DFT results

* Li2HgSiSe4 (I-4, No. 82): DFT-LDA unit cell volume (16 atoms) 370.4 Å³